Simulation summary

[rSCAN] HgTe (space group F-43m): cell volume = 285.7 Å³, number of formula units Z = 4
[PET-OMat-S+D3(BJ) (machine-learned potential)] titanite-type CaGe2O5 (space group C2/c, No. 15): unit-cell volume = 371.0 Å³, number of formula units Z = 4
[hybrid DFT (HSE06)] TiNb3Cu2Al6 (space group R3m): unit cell volume (hexagonal axes, Z = 3) = 541.9 Å³
[DFT (r2SCAN)] BeFeSi2 (space group I-4m2, No. 119): volume of the unit cell (8 atoms) = 91.76 Å³
[PET-OMat-S (machine-learned potential)] Sc2SbBi (space group P63/mmc): cell volume = 214.7 Å³, number of formula units Z = 2
[DFT (r2SCAN)] Be2InF7 (space group C2/m): unit cell volume = 653.6 Å³, number of formula units Z = 4
[RPBE] trigonal CsNO3: volume of the conventional unit cell = 995.8 Å³, number of atoms in the cell = 45
[PET-OMat-S (machine-learned potential)] Ir2PtCoGe2Si6 (space group Pm, No. 6): conventional cell volume (Z = 1) = 188.0 Å³
[DFT (PBEsol)] V3HfC2N2 (space group P3m1, No. 156): volume of the unit cell (Z = 1) = 77.51 Å³
[DFT-LDA] In2SeS (space group P3m1, No. 156): cell volume = 208.7 Å³, number of formula units Z = 2
[DFT (PBEsol)] SnGeSb2Te5 (space group P1, No. 1): volume of the unit cell = 278.4 Å³, number of formula units Z = 1, volume per atom = 30.93 Å³
[DFT (r2SCAN)] PbCd2SeTe2 (space group P3m1): cell volume V (12 atoms) = 438.0 Å³, volume per atom = 36.50 Å³